Holes in CuHg2AlSe4 [I-4] was studied in r2SCAN with spin–orbit coupling (remark: The undoped crystal's own electrons and holes change the coefficient by 10 μV/K or more up to 10¹⁸ per cm³ at 300 K, up to 10¹⁹ at 600 K and up to 10²⁰ at 900 K, and the second set's often at heavier doping and lower temperature too. Those values, of which some even have their sign reversed, hang on the gap, and on giving electrons and holes the same relaxation time. r2SCAN usually makes a gap too narrow. HSE06 gives these bands a gap of 0.82 eV), where its thermopower S with 1e+18 carriers/cm³ at 600 K equals -98 μV K⁻¹, its thermopower S with 1e+19 carriers/cm³ at 600 K equals 153 μV K⁻¹, its thermopower S with 1e+20 carriers/cm³ at 600 K equals 289 μV K⁻¹ and its thermopower S with 1e+21 carriers/cm³ at 600 K equals 135 μV K⁻¹.